Simulation summary

| Crystal | Symmetry | Method | Result |
|---|---|---|---|
| C3 O8 Ti1 | C2 | MACE-MPA-0 (machine-learned potential) | cell volume 227.2 Å³; number of formula units Z 2 |
| Be7 N9 O1 P3 | Pmc2_1 | r²SCAN+rVV10 | unit cell volume 307.6 Å³; number of formula units Z 2 |
| Cr1 Li5 Mn3 P4 | Cm | DFT (r2SCAN) | unit cell volume 396.5 Å³; number of atoms in the cell 26; volume per atom 15.25 Å³ |
| Si1 Tc2 W1 | Fm-3m | DFT (r2SCAN) | volume of the unit cell (16 atoms) 223.7 Å³ |